First-principles data

[r2SCAN meta-GGA] orthorhombic ordered LaIn0.5Al0.5 (space group Imm2, orthorhombic): permittivity at 633 nm (ε1) = -4.5, permittivity at 633 nm (ε2) = 26
[HSE06 hybrid DFT] In3Ga2P3As2 (space group Imm2), +1% biaxial strain in the (001) plane (remark: without LO-TO splitting): highest zone-center phonon frequency = 345 cm⁻¹
[r2SCAN meta-GGA] triclinic Na2UW2O10 (sodium uranium tungsten oxide) (space group P-1, triclinic): mean Bader basin volume (Na) = 8.8 Å³, mean Bader basin volume (U) = 14.2 Å³, mean Bader basin volume (W) = 9.1 Å³, mean Bader basin volume (O) = 15.4 Å³
[GLLB-SC] Mo2O2ICl7 (space group P1), at 1 GPa: mean electron effective mass = 1.61 electron masses
[r2SCAN+rVV10] Ag3SbBr8 (space group R-3m): states at Fermi level with spin-orbit coupling = 0.86 per eV per atom
[r2SCAN with HSE06 band edges] sarabauite CaSb10O10S6, Eu-on-Ca substitution (EuCa) (remark: The perfect crystal gains by a distortion that a defect or a carrier set off in another calculation, so it is probably unstable at 0 K, and these numbers are for the undistorted form): unpaired electrons (charge +1) = 6, unpaired electrons (charge 0) = 7, unpaired electrons (charge -1) = 8
[r2SCAN meta-GGA] orthorhombic NdGaO3 (neodymium gallium oxide) (space group Pnma, orthorhombic), calculated at 300 K: frequency below which heat is carried in 100 nm grains (50%) = 75 cm-1, frequency below which heat is carried in 100 nm grains (90%) = 325 cm-1
[HSE06 without dispersion (on r2SCAN+rVV10's structures)] trigonal CS2O3F2 (space group P3121, trigonal), scheme: MBD, parts: molecules: lattice energy in HSE06 without a dispersion term = 15.8 kJ/mol
[r2SCAN+U+rVV10] FePdBr6 (space group C2/m): calculated layer band gap = 0.33 eV, calculated layer least direct gap within one spin = 0.39 eV
[r2SCAN meta-GGA] orthorhombic Nb-Mo compound NbMo7 (space group Cmmm, orthorhombic): volume = 16 Å³ per atom
[Boltzmann equation in PET-MAD, on a structure that the potential relaxed and DFT didn't] tetragonal BeSnP2 (beryllium tin phosphide) (space group I-42d, tetragonal), temperature: 300, grain: 20: mean lattice thermal conductivity at 300 K by the Boltzmann equation in a learned potential = 33.01 W/(m K), lattice thermal conductivity in its best direction at 300 K by the Boltzmann equation in a learned potential = 34.04 W/(m K), lattice thermal conductivity in its worst direction at 300 K by the Boltzmann equation in a learned potential = 30.96 W/(m K), ratio of the best direction's lattice thermal conductivity to the worst's at 300 K by the Boltzmann equation in a learned potential = 1.10, mean lattice thermal conductivity with one isotope of each element at 300 K by the Boltzmann equation in a learned potential = 38.27 W/(m K), mean width of the phonons, as a share of their frequency, at 300 K by the Boltzmann equation in a learned potential = 0.32 %
[r2SCAN with spin–orbit coupling] FeNiCu (space group Imm2): orbital moments (spins along b, Ni) = 0.040 μB, orbital moments (spins along b, Cu) = 0.005 μB, orbital moments (spins along c, Ni) = 0.039 μB, orbital moments (spins along c, Cu) = 0.005 μB
[r2SCAN meta-GGA] SrTeO4 (space group Pbcn) (remark: without LO-TO splitting): highest zone-center phonon frequency = 789 cm⁻¹
[r2SCAN+rVV10] SrPu3Br8 (space group R-3m): volume = 34 Å³ per atom
[r2SCAN+U] Sr4Nb3MoO12 (space group Im-3m): interband ε2 (0.5 eV) = 1.5, interband ε2 (0.75 eV) = 13, interband ε2 (1 eV) = 5.6, interband ε2 (1.25 eV) = 2.0, interband ε2 (1.5 eV) = 0.94, interband ε2 (2 eV) = 0.17
[r2SCAN shifted to the HSE06 gap] rhombohedral AuScS2 (gold scandium sulfide) (space group R-3m, rhombohedral): refractive index at long wavelengths = 2.55, electronic permittivity = 6.53, refractive index at 589 nm = 2.75, birefringence at long wavelengths = 0.296, birefringence at 589 nm = 0.309, onset of direct absorption at 1 per μm = 3.12 eV
[DFT (PBEsol)] monoclinic Cs2Te5 (cesium telluride) (space group C2/m, monoclinic), at the lattice parameters of Rb2Te5: lowest optical phonon at the zone centre (negative if imaginary) = 43.07 cm⁻¹
[r2SCAN meta-GGA] orthorhombic Mg-Ag-Au compound Mg7Ag2Au2 (space group Imm2, orthorhombic): interband ε2 (0.5 eV) = 138, interband ε2 (0.75 eV) = 75, interband ε2 (1 eV) = 41, interband ε2 (1.25 eV) = 25, interband ε2 (1.5 eV) = 19, interband ε2 (2 eV) = 15
[r2SCAN meta-GGA] orthorhombic La3SbO4Cl4 (space group Pmm2, orthorhombic), calculated at 300 K: median speed (heat carriers along the best direction) = 2.0 km/s, median lifetime (heat carriers along the best direction) = 3.4 ps
[r2SCAN+rVV10] triclinic C16H13BrN2O4S (space group P-1, triclinic): electron mass (at 2° from [1−10]) = 1.6 m_e, electron mass (at 19° from [111]) = 16 m_e, electron mass (at 18° from [11−1]) = 28 m_e
[r2SCAN+rVV10] rhombohedral Yb2SI2 (space group R-3m, rhombohedral): nearest neighbours (Yb–S) = 2.83 Å, nearest neighbours (Yb–I) = 3.06 Å
[PET-OMat-S (machine-learned potential)] orthorhombic W-Ru-Co compound W2RuCo5 (space group Amm2, orthorhombic), uniaxial [010] strain of -3%: energy relative to the unstrained cell = 14.52 meV/atom, uniaxial stress, positive in tension = -13.27 GPa
[r2SCAN meta-GGA] tetragonal La-Zn-Al compound LaZn2Al2 (space group I4/mmm, tetragonal), (001)-oriented surface, terminated by a half-occupied layer of La, with Zn beneath: outer atoms move out from slab middle (La) = -0.29 Å
[AM05] BaMg2Cd3 (space group P4/mmm), on the lattice of BaMg2Au3: density of states within about 0.2 eV of the Fermi level = 0.415 states/eV per atom